Calculated properties

At the DFT-r2SCAN level, AlB2-type ThAl2 shows a total magnetic moment of 0.00 μB per formula unit.
At the r²SCAN+rVV10 level, La5AsS4 (No. 139) shows a net magnetic moment of 0.00 μB per formula unit.